Simulation summary

| formula | symmetry | case | functional | result |
|---|---|---|---|---|
| Ni3SnSe2S2 | C2 | - | r²SCAN | energy above hull (E_hull) 109 meV atom⁻¹; cohesive energy Ec 3.86 eV/atom; electronic density of states at the Fermi level N(EF) 0.35 per eV per atom; Sommerfeld parameter γ from the bare DOS at EF 6.56 mJ/(mol K²); mass density 5.46 g/cc; E_form (SOC) -0.333 eV/atom |
| As2SO6 | P21212, No. 18 | - | r²SCAN+rVV10 | CV at 50 K 36.0 J/(mol K); CV at 100 K 72.0 J/(mol K); CV at 200 K 122.4 J/(mol K); CV at 298 K 153.9 J/(mol K); CV at 600 K 197.1 J/(mol K); CV at 1000 K 213.3 J/(mol K) |
| Ti2W | I4/mmm, No. 139 | biaxial ε∥ = -3%, (001) plane | PBEsol+DMFT | Sommerfeld constant 13.422 mJ/(mol K²) |
| MgTiIrIn | F-43m, No. 216 | - | r²SCAN | lowest zone-centre optic mode frequency (negative when imaginary) 140.6 cm⁻¹; linear CTE α_avg (300 K) 10.65 ppm/°C; Grüneisen constant γ at 300 K 2.054; constant-pressure heat capacity (Cp) at 300 K 93.96 J/(mol K); entropy at 298.15 K 128.20 J/(mol K) |
| Rh2PtZn3 | P-3m1, No. 164 | - | r²SCAN | energy above hull (E_hull) 0.0 meV atom⁻¹; cohesive energy Ec 4.03 eV/atom; electronic density of states at the Fermi level N(EF) 0.34 per eV per atom; Sommerfeld parameter γ from the bare DOS at EF 4.80 mJ/(mol K²); mass density 12.23 g/cc; E_form (SOC) -0.524 eV/atom |
| YNi2Au3 | C2221, No. 20 | - | PET-MAD, harmonic, on a structure that the potential relaxed and DFT didn't | upper-to-lower edge frequency ratio of the lowest phonon band gap (machine-learning potential, 1 if no gap) 1; ZPE (MLIP) 23.3 meV atom⁻¹; vibrational entropy at 298 K from a machine-learning potential 246.0 J/(mol K) |
| CsVOF3 | Pbam, No. 55 | - | r²SCAN+U | vibrational entropy S_vib at T = 50 K 25.2 J/(mol K); vibrational entropy S_vib at T = 100 K 63.0 J/(mol K); vibrational entropy S_vib at T = 200 K 126.0 J/(mol K); vibrational entropy S_vib at T = 298 K 172.8 J/(mol K); vibrational entropy S_vib at T = 600 K 266.4 J/(mol K); vibrational entropy S_vib at T = 1000 K 340.2 J/(mol K) |
| Zr6O | P-31c | - | r²SCAN | energy above hull (E_hull) 0.0 meV atom⁻¹; cohesive energy Ec 6.16 eV/atom; electronic density of states at the Fermi level N(EF) 0.43 per eV per atom; Sommerfeld parameter γ from the bare DOS at EF 7.14 mJ/(mol K²); mass density 6.54 g/cc |
| Ca3Sb4 | Cmcm, No. 63 | - | r²SCAN+rVV10 | energy above hull (E_hull) 56 meV atom⁻¹; cohesive energy Ec 3.43 eV/atom; electronic density of states at the Fermi level N(EF) 0.39 per eV per atom; Sommerfeld parameter γ from the bare DOS at EF 6.44 mJ/(mol K²); mass density 4.91 g/cc; E_form (SOC) -0.882 eV/atom |
| Nb2MoO6 | P2/c, No. 13 | - | r²SCAN+U | CV at 50 K 18.9 J/(mol K); CV at 100 K 61.2 J/(mol K); CV at 200 K 132.3 J/(mol K); CV at 298 K 170.1 J/(mol K); CV at 600 K 207.9 J/(mol K); CV at 1000 K 217.8 J/(mol K) |
| SrHf4S8 | C2/m | - | r²SCAN+rVV10 | energy above hull (E_hull) 24 meV atom⁻¹; cohesive energy Ec 6.00 eV/atom; electronic density of states at the Fermi level N(EF) 0.33 per eV per atom; Sommerfeld parameter γ from the bare DOS at EF 10.1 mJ/(mol K²); mass density 5.43 g/cc; E_form (SOC) -1.896 eV/atom |
| B2 RhZn | - | - | r²SCAN | CV at 50 K 12.6 J/(mol K); CV at 100 K 31.2 J/(mol K); CV at 200 K 43.8 J/(mol K); CV at 298 K 47.0 J/(mol K); CV at 600 K 49.2 J/(mol K); CV at 1000 K 49.6 J/(mol K) |
| Zr3In | Pm-3n, No. 223 | - | PBEsol | lowest zone-centre optic mode frequency (negative when imaginary) 94.66 cm⁻¹; linear CTE α_avg (300 K) 9.041 ppm/°C; Grüneisen constant γ at 300 K 1.520; constant-pressure heat capacity (Cp) at 300 K 100.20 J/(mol K); entropy at 298.15 K 151.60 J/(mol K) |
| In3PAs2 | Imm2, No. 44 | - | PBEsol | lowest zone-centre optic mode frequency (negative when imaginary) 48.37 cm⁻¹; linear CTE α_avg (300 K) 4.888 ppm/°C; Grüneisen constant γ at 300 K 0.606; constant-pressure heat capacity (Cp) at 300 K 140.88 J/(mol K); entropy at 298.15 K 221.58 J/(mol K) |
| Pb3In4O12 | P-1, No. 2 | - | r²SCAN+rVV10, harmonic | upper-to-lower edge frequency ratio of the lowest phonon band gap (r2SCAN, 1 if no gap) 1.01; r2SCAN ZPE 58.7 meV atom⁻¹; lattice vibrational entropy (r2SCAN, T = 298 K) 428 J/(mol K) |
| Hf2GaSi | P21/m, No. 11 | - | r²SCAN | energy above hull (E_hull) 0.0 meV atom⁻¹; cohesive energy Ec 5.81 eV/atom; electronic density of states at the Fermi level N(EF) 0.38 per eV per atom; Sommerfeld parameter γ from the bare DOS at EF 3.56 mJ/(mol K²); mass density 10.68 g/cc; E_form (SOC) -0.757 eV/atom |